Compound & Space group & Method & Result \\
\hline
PrCo₂C₂ & Fddd, No. 70 & PBE & conventional cell volume 475.6 Å³; number of atoms in the cell 40 \\
aluminium vanadate & P1̄, No. 2 & r2SCAN+U & conventional cell volume (36 atoms) 424.4 Å³; volume per atom 11.79 Å³ \\
MgHg3TeSe3 & Cm & PET-OMat-S (machine-learned potential) & conventional cell volume 501.1 Å³; number of atoms in the cell 16 \\
CuAl₂Si₂O₇F₂ & Pnma, No. 62 & r2SCAN & conventional cell volume (56 atoms) 593.0 Å³; volume per atom 10.59 Å³ \\